fcc In | LDA | unit cell volume (4 atoms): 100.6 Å³ | volume per atom: 25.15 Å³
MoSmO<sub>4</sub> (C2/c) | r2SCAN+U | unit cell volume (Z = 4): 306.7 Å³ | volume per atom: 12.78 Å³
ScCaSb (I4/mmm) | MS-PBEl | unit cell volume: 339.2 Å³ | number of atoms in the cell: 12 | volume per atom: 28.26 Å³
Sc16AlGe15O56 (R-3m) | r²SCAN | volume of the conventional unit cell (hexagonal axes): 2658 Å³ | number of atoms in the cell: 264
Ga<sub>2</sub>MnS<sub>4</sub> (P-3m1) | rVV10 (remark: not the ground state) | unit cell volume (Z = 1): 148.8 Å³
MoVN<sub>2</sub> (P4/mmm) | PBE | cell volume V (Z = 1): 38.34 Å³
orthorhombic BaI<sub>2</sub> | PET-OMAD-S+D3(BJ) (machine-learned potential) | cell volume V (12 atoms): 458.1 Å³
RaGeO3 (P212121) | r²SCAN | volume of the unit cell (Z = 4): 363.0 Å³ | volume per atom: 18.15 Å³